DFT results

Crystal  Space group  System  Method  Remark  Result
half-Heusler RhScTe  -  T = 300 K  r²SCAN  -  phonon thermal conductivity 13 W/mK; lattice thermal conductivity without isotope scattering 13 W/mK; phonon thermal conductivity for a grain size of 100 nm 7.7 W/mK; thermal diffusivity due to phonons 6.9 mm²/s; CV per unit volume 1.90 MJ/(m³ K); anharmonic phonon linewidth as a percentage of phonon frequency (weighted by heat capacity) 0.49
CuSbSr  P6_3/mmc  strontium on the copper site (Sr_Cu), optimal growth conditions for forming the defect  r²SCAN+rVV10 with HSE06 band edges  -  E_form at the VBM (q = +1) 2.91 eV; E_form at the VBM (q = 0) 3.28 eV
Br6Ce2Na  P-31m  -  HSE  -  highest Ce on-site moment magnitude within atom-centered spheres 1.25 μB
GaInSe3TeZn(0 0 1) surface  P1  top layer half a layer of Te, then Se  r²SCAN+rVV10  -  E_vac − EF 5.31 eV
Ca2Ir2Sn3  C2/m  -  r²SCAN  -  second-order elastic constant C46 -0.2 GPa
Sr3Rh4Ge4  I-43m  -  r²SCAN  -  spectral position of the reflectivity minimum 550 nm; dip reflectance 41 %
Sr2AlSbO6  Fm-3m  -  MACE-MPA-0 (machine-learned potential)  -  E_form -2.67 eV/atom
Ir3Sc5Y2  Cmc2_1  -  r²SCAN  -  per-atom electron population of the occupied Y(4d) states 2.2; Y 4d-band center vs. EF (occupied states) -1.97 eV; per-atom electron population of the occupied Sc(3d) states 1.8; Sc 3d-band center vs. EF (occupied states) -1.90 eV; per-atom electron population of the occupied Ir(5d) states 8.1; Ir 5d-band center vs. EF (occupied states) -2.81 eV
Ba2NiO6Rh(1 1 1) surface  Fm-3m  top layer half a layer of Ni, then BaO3  r²SCAN+U  -  atom-projected moment m of the Ni atoms closest to the surface 1.48 μB; atom-projected moment m of the Rh atoms closest to the surface 1.10 μB
CuTe(001)/TiO2(112) (I4_1/amd)  -  -  r²SCAN+rVV10  -  closest atomic contact across the interface 3.25 Å; potential step due to the interface dipole -0.91 eV
SbSeCl  P3m1  sheet, 3 layers  r²SCAN+D3(BJ)  -  cleavage energy Ecl 0.34 J/m^2
Sr2SiS4  Ama2  -  PET-OMAD-S (machine-learned potential)  without LO-TO splitting  highest optical phonon frequency at Γ 517 cm⁻¹
ordered Hg0.4Mg0.6S0.4Te0.6  R3m  -  PET-OMat-S (machine-learned potential)  without LO-TO splitting  highest optical phonon frequency at Γ 350 cm⁻¹
Fe8IrZr3  R3m  -  r²SCAN  -  Drude plasma frequency 2.48 eV; root-mean-square Fermi velocity 2.17 ×10⁵ m/s; interconnect figure of merit ρλ 19.5 ×10⁻¹⁶ Ω m²; smallest intraband plasma frequency 1.89 eV; maximum plasma energy ħω_p 2.73 eV; electrical resistivity times electron mean free path (ρ·λ) for transport along the best axis 16.5 ×10⁻¹⁶ Ω m²
ordered PbZr0.625Ti0.375O3  Pm  -  r²SCAN  -  a-axis electron effective mass 2.3 m_e; electron effective mass along [010] 3.1 m_e
Na2HfF6  P-31m  -  PET-MAD-S 1.6 (machine-learned potential)  -  lowest zone-centre optic mode frequency (negative when imaginary) 72.21 cm⁻¹
AuSb2Sn3  I4/mmm  indium atom occupying a tin lattice site (In_Sn) (next to 4 Au and 2 Sb), 1 in every 15 substituted  optB88-vdW  -  DOS within ~0.4 eV of EF 0.476 states/eV per atom
Fe6GaY12  Im-3  -  r²SCAN  -  net spin moment 0.47 μB per atom
Ba2CrN3  P-1  T = 600 K  r²SCAN  -  κL ∥ a (within one 100 nm grain) 1.1 W/mK; b-axis lattice thermal conductivity of a single 100 nm grain 1.3 W/mK; single-grain lattice thermal conductivity κl (c axis, 100 nm grain) 1.4 W/mK
Sc5Sn3 on AlGaSb2(110)  -  -  r²SCAN  -  interface energy -0.22 J/m^2
C15H30O4  P1  -  r²SCAN+rVV10  -  band-gap shift per unit pressure 247 meV/GPa; calculated ∂Eg/∂(ln V) -3.64 eV; calculated aV (lowest direct gap) -3.93 eV; bulk modulus −V(∂P/∂V) 14.7 GPa
BaSn2O5  P212121  -  r²SCAN  -  cell volume per atom 14.8 Å³ per atom
CmHBr2  P63/mmc  at 600 K  r²SCAN+rVV10  -  lattice contribution to the thermal conductivity parallel to a 4.8 W/mK; phonon thermal conductivity along b 4.8 W/mK; LTC along the c-axis 0.51 W/mK
Na6PdAu2  R-3m  -  r²SCAN  -  Re(ε) at 633 nm -7.8; imaginary dielectric function ε2(633 nm) 7.8